r2SCAN+U gives trigonal Ba₆Co₁₁Ga₂O₂₆ (#164) an energy above the ground-state hull of 18 meV/atom and a crystal density of 6.38 g/cm³.

r2SCAN+rVV10 predicts that monoclinic ClF₂GeTl (#11) has an energy above the ground-state hull of 57 meV/atom, an atomization energy per atom of 3.70 eV atom⁻¹, a crystal density of 5.35 g/cm³ and a ΔE_f with SOC of -1.764 eV atom⁻¹.

r2SCAN+rVV10 gives C12H12CrO6 (R3) an energy above the ground-state hull of 294 meV/atom, an atomization energy per atom of 4.97 eV atom⁻¹ and a crystal density of 1.72 g/cm³.

r2SCAN+rVV10 predicts that tetragonal AgCsMnSe₂ (#119) has an energy above the ground-state hull of 11 meV/atom, an atomization energy per atom of 3.50 eV atom⁻¹ and a crystal density of 5.57 g/cm³.

r2SCAN+U predicts that orthorhombic F₆TlVZn (#74) has an energy above the ground-state hull of 14 meV/atom, a crystal density of 5.19 g/cm³ and a ΔE_f with SOC of -2.717 eV atom⁻¹.

r2SCAN+rVV10 gives monoclinic AlAs₃Cs₆ (#11) an energy above the ground-state hull of 0.0 meV/atom, an atomization energy per atom of 2.40 eV atom⁻¹ and a crystal density of 4.64 g/cm³.

r2SCAN gives monoclinic Cs₂Nb₂O₇Ra (#12) an energy above the ground-state hull of 6 meV/atom, an atomization energy per atom of 5.75 eV atom⁻¹, a crystal density of 6.42 g/cm³ and a ΔE_f with SOC of -2.787 eV atom⁻¹.

r2SCAN predicts that orthorhombic BaNa₂Si₄ (#46) has an energy above the ground-state hull of 0.0 meV/atom, an atomization energy per atom of 3.51 eV atom⁻¹ and a crystal density of 2.67 g/cm³.

r2SCAN+rVV10 predicts that monoclinic Br₈Cd₂KSb (#10) has an energy above the ground-state hull of 86 meV/atom, an atomization energy per atom of 2.52 eV atom⁻¹, a crystal density of 4.51 g/cm³ and a ΔE_f with SOC of -0.997 eV atom⁻¹.

r2SCAN+rVV10 gives monoclinic GeOSe (#5) an energy above the ground-state hull of 141 meV/atom, an atomization energy per atom of 4.16 eV atom⁻¹ and a crystal density of 4.20 g/cm³.

r2SCAN predicts that Ba7GeN6 (Pbcn) has an energy above the ground-state hull of 27 meV/atom, an atomization energy per atom of 3.99 eV atom⁻¹ and a crystal density of 6.02 g/cm³.

r2SCAN gives orthorhombic MgS₄ScY (#74) an energy above the ground-state hull of 16 meV/atom, an atomization energy per atom of 5.21 eV atom⁻¹ and a crystal density of 2.94 g/cm³.

r2SCAN+U+rVV10 gives monoclinic As₂BFeO₆ (#15) an energy above the ground-state hull of 139 meV/atom and a crystal density of 4.09 g/cm³.

r2SCAN+rVV10 predicts that rhombohedral CuP₂Rb₅ (#166) has an energy above the ground-state hull of 0.0 meV/atom, an atomization energy per atom of 2.28 eV atom⁻¹ and a crystal density of 3.61 g/cm³.

Experiment gives AsMnNa (P4/nmm) a density of 4.09 g/cm³ (Cu2Sb type, measured density). r2SCAN gives tetragonal AsMnNa (#129) an energy above the ground-state hull of 0.0 meV/atom, an atomization energy per atom of 3.07 eV atom⁻¹ and a crystal density of 4.13 g/cm³.

r2SCAN gives rhombohedral Na₃PO₄·3H₂O (#146) an energy above the ground-state hull of 0.0 meV/atom, an atomization energy per atom of 4.06 eV atom⁻¹ and a crystal density of 2.40 g/cm³.

r2SCAN+rVV10 predicts that monoclinic BrClSr₂Te (#12) has an energy above the ground-state hull of 122 meV/atom, an atomization energy per atom of 4.16 eV atom⁻¹, a crystal density of 3.66 g/cm³ and a ΔE_f with SOC of -2.317 eV atom⁻¹.

r2SCAN+U predicts that monoclinic AgCl₆PuTl₂ (#14) has an energy above the ground-state hull of 30 meV/atom and a crystal density of 5.50 g/cm³.

r2SCAN gives LiPuO2(AsO4) (P-1) an energy above the ground-state hull of 0.0 meV/atom, an atomization energy per atom of 4.93 eV atom⁻¹, a crystal density of 5.49 g/cm³ and a ΔE_f with SOC of -2.213 eV atom⁻¹.

r2SCAN+U gives monoclinic CuLa₂O₆Pt (#12) an energy above the ground-state hull of 10 meV/atom, a crystal density of 8.31 g/cm³ and a ΔE_f with SOC of -2.347 eV atom⁻¹.

r2SCAN gives xenotime ErO₄P (remark: 4f levels left out) an energy above the ground-state hull of 0.0 meV/atom and a crystal density of 6.24 g/cm³.

r2SCAN gives Cs8Ga5H15 (Fd-3) an energy above the ground-state hull of 0.0 meV/atom, an atomization energy per atom of 2.26 eV atom⁻¹ and a crystal density of 3.68 g/cm³.

r2SCAN+U predicts that trigonal CsF₆GaNi (#149) has an energy above the ground-state hull of 39 meV/atom and a crystal density of 4.00 g/cm³.

r2SCAN+U predicts that tetragonal MnO₆ScW (#102) has an energy above the ground-state hull of 34 meV/atom and a crystal density of 6.20 g/cm³.